Computed values

Formula, Space group, Method, Volume per atom [Å³ per atom]
Cs2AlH5, P4/mmm, DFT-HSE06, 19.8